DFT results

According to B3LYP, K2NiF4-type strontium orthotitanate has a unit cell volume of 193.9 Å³, a number of formula units Z of 2 and a volume per atom of 13.85 Å³.
According to r²SCAN, CrFeGaC (P-3m1) has a conventional cell volume of 90.80 Å³ and a number of formula units Z of 2.
According to PBEsol, Ag (Fm-3m) has a cell volume (4 atoms) of 66.50 Å³.
According to r2SCAN+D3(BJ)-ATM, ZnHgS$_{2}$ (I$\bar{4}$2d) has a unit cell volume of 355.9 Å³ and a number of formula units Z of 4.
At the r²SCAN level, Pd$_{2}$MgO$_{3}$ (Immm) shows a cell volume (Z = 2) of 128.7 Å³.
At the r²SCAN level, SrMgPI (P3m1) shows a volume of the conventional unit cell (Z = 1) of 123.8 Å³.
According to vdW-DF-cx, SnCdLiNaTe$_{4}$ (I$\bar{4}$) has a conventional cell volume of 563.3 Å³ and a number of formula units Z of 2.
At the r²SCAN level, Ca3Sc8ThO16 (Pmn21) shows a cell volume of 668.6 Å³, a number of formula units Z of 2 and a volume per atom of 11.94 Å³.
At the r2SCAN+rVV10 level, In$_{2}$Ni$_{11}$Te$_{4}$ (Amm2) shows a cell volume (34 atoms) of 535.2 Å³.
At the optB86b-vdW level, SnPbSSe (Pmm2) shows a unit cell volume (4 atoms) of 109.4 Å³.
At the r²SCAN level, Zn$_{3}$Mg$_{6}$Sr (P2$_{1}$/m) shows a volume of the conventional unit cell (Z = 2) of 444.4 Å³.
According to PBEsol, VTa$_{2}$C$_{3}$ (I4/mmm) has a unit cell volume of 124.6 Å³ and a number of atoms in the cell of 12.
At the r²SCAN level, ordered Hf$_{0.5}$Zr$_{0.5}$O$_{2}$ (C2/m) shows a unit cell volume of 340.4 Å³, a number of atoms in the cell of 24 and a volume per atom of 14.18 Å³.
According to r²SCAN, GaInCu$_{2}$Te$_{4}$ (I$\bar{4}$2m) has a volume of the conventional unit cell of 460.5 Å³ and a number of formula units Z of 2.
According to r²SCAN, SrGeTeO6 (P312) has a unit cell volume (Z = 1) of 121.5 Å³.
At the SevenNet-0 (machine-learned potential) level, InYN$_{2}$ (Imm2) shows a cell volume V of 447.0 Å³, a number of atoms in the cell of 32 and a volume per atom of 13.97 Å³.
According to PBEsol, Sr6Te2S3Se (C2) has a cell volume V (24 atoms) of 725.0 Å³.
According to PBE, NdMnSn (P63mc) has a conventional cell volume of 584.9 Å³ and a number of atoms in the cell of 24.
According to PBEsol, AgPd$_{3}$ (I4/mmm) has a cell volume (8 atoms) of 120.2 Å³.
According to SevenNet-l3i5 (machine-learned potential), Cu$_{2}$AuLa (R3m) has a volume of the unit cell (hexagonal axes) of 245.7 Å³ and a number of formula units Z of 3.
At the r²SCAN level, La6Th2O8Te5 (I4/mmm) shows a unit cell volume (42 atoms) of 940.0 Å³ and a volume per atom of 22.38 Å³.
According to MACE-MPA-0 (machine-learned potential), AgPdNb (I4mm) has a unit cell volume of 102.7 Å³ and a number of formula units Z of 2.
At the r²SCAN level, Ti$_{2}$WVC$_{4}$ (R$\bar{3}$m) shows a cell volume V (hexagonal axes, Z = 3) of 237.2 Å³.
At the PET-OMat-S+D3(BJ) (machine-learned potential) level, Bi$_{2}$SSe$_{2}$ (C2/m) shows a cell volume V (Z = 2) of 272.9 Å³.